* Ag₈GeS₆ [Pmn2₁, No. 31]: r2SCAN meta-GGA convex hull distance ΔE_hull 0.0 meV atom⁻¹, E_coh 3.20 eV/atom, density 6.19 g/cm³; vs experiment: Ag8GeS6 (argyrodite, Pna21): density = 6.32 g/cm³
* HfZrO4 [Pc], Si on Hf's site next to Ta on Hf's site, an ordered alloy: r2SCAN meta-GGA metastable trap level Et − Ev (+/0) 4.07 eV, metastable trap level Et − Ev (0/−) 3.96 eV